DFT results

Pd2Y4Zn (No. 166) was studied in DFT (r2SCAN), where its plasma frequency equals 3.35 eV, its rms Fermi velocity equals 4.17 ×10⁵ m/s, its resistivity times mean free path equals 19.1 ×10⁻¹⁶ Ω m², its lowest plasma frequency equals 3.29 eV, its highest plasma frequency equals 3.47 eV and its resistivity times mean free path along best axis equals 18.1 ×10⁻¹⁶ Ω m². Mn2FeGe (P4/mmm) was studied in DFT (r2SCAN), where its plasma frequency equals 2.67 eV, its rms Fermi velocity equals 2.45 ×10⁵ m/s, its resistivity times mean free path equals 18.8 ×10⁻¹⁶ Ω m², its lowest plasma frequency equals 2.62 eV, its highest plasma frequency equals 2.76 eV and its resistivity times mean free path along best axis equals 15.9 ×10⁻¹⁶ Ω m². Nb3Se4 (No. 176) was studied in DFT (r2SCAN), where its plasma frequency equals 1.67 eV, its rms Fermi velocity equals 2.16 ×10⁵ m/s, its resistivity times mean free path equals 47.0 ×10⁻¹⁶ Ω m², its lowest plasma frequency equals 0.54 eV, its highest plasma frequency equals 2.80 eV and its resistivity times mean free path along best axis equals 17.5 ×10⁻¹⁶ Ω m². Cm2Sb (No. 139) was studied in r2SCAN+rVV10, where its plasma frequency equals 3.23 eV, its rms Fermi velocity equals 4.30 ×10⁵ m/s, its resistivity times mean free path equals 22.7 ×10⁻¹⁶ Ω m², its lowest plasma frequency equals 2.39 eV, its highest plasma frequency equals 3.57 eV and its resistivity times mean free path along best axis equals 19.0 ×10⁻¹⁶ Ω m². Within DFT (r2SCAN), LaIr2Ge (I41/amd) is found to have a plasma frequency of 1.94 eV, a rms Fermi velocity of 3.10 ×10⁵ m/s, a resistivity times mean free path of 42.5 ×10⁻¹⁶ Ω m², a lowest plasma frequency of 1.65 eV, a highest plasma frequency of 2.07 eV and a resistivity times mean free path along best axis of 39.1 ×10⁻¹⁶ Ω m². La5S2Se5 (No. 12) was studied in r2SCAN+rVV10, where its plasma frequency equals 1.77 eV, its rms Fermi velocity equals 4.67 ×10⁵ m/s, its resistivity times mean free path equals 74.7 ×10⁻¹⁶ Ω m², its lowest plasma frequency equals 0.92 eV, its highest plasma frequency equals 2.59 eV and its resistivity times mean free path along best axis equals 36.4 ×10⁻¹⁶ Ω m². Within DFT (r2SCAN), PtY2 (No. 62) is found to have a plasma frequency of 2.45 eV, a rms Fermi velocity of 2.50 ×10⁵ m/s, a resistivity times mean free path of 22.0 ×10⁻¹⁶ Ω m², a lowest plasma frequency of 1.77 eV, a highest plasma frequency of 2.98 eV and a resistivity times mean free path along best axis of 15.0 ×10⁻¹⁶ Ω m². InPd2U2 (No. 127) was studied in DFT (r2SCAN), where its plasma frequency equals 2.64 eV, its rms Fermi velocity equals 2.46 ×10⁵ m/s, its resistivity times mean free path equals 19.9 ×10⁻¹⁶ Ω m², its lowest plasma frequency equals 2.40 eV, its highest plasma frequency equals 3.06 eV and its resistivity times mean free path along best axis equals 14.7 ×10⁻¹⁶ Ω m².